At the r2SCAN level, B2 Cu1 Y2 in Cmmm shows a slope of ln(magnetic moment) vs. ln(volume) of 1.19 and a modulus of hydrostatic compression of 96.9 GPa.
According to r2SCAN, Ni$_3$RhPt$_2$ in Cmmm has a bulk modulus B$_0$ of 232 GPa.